Simulation summary

Au2Ag3 [R-3m] by EAM (force field) → bulk modulus 122 GPa